Computed values

| Formula | Symmetry | Method | G-modulus [GPa] | Young's modulus [GPa] | ν | ρ_calc [g/cc] | Modulus of hydrostatic compression [GPa] | Universal elastic anisotropy index |
|---|---|---|---|---|---|---|---|---|
| Ba3Zn8 | Immm | r2SCAN | 7.7 | 21.7 | 0.40 | 5.57 | 37.2 | 5.0 |
| Bi6Ti3WO18 | P1 | r2SCAN | 51.4 | 125 | 0.21 | 8.44 | 71.6 | 0.60 |
| Ta5VSb2 | P-4m2 | r2SCAN | 89.6 | 233 | 0.30 | 14 | 196 | 0.66 |
| Sr6AlIr2O12 | C2/m | r2SCAN | 75.8 | 193 | 0.27 | 6.65 | 141 | 0.08 |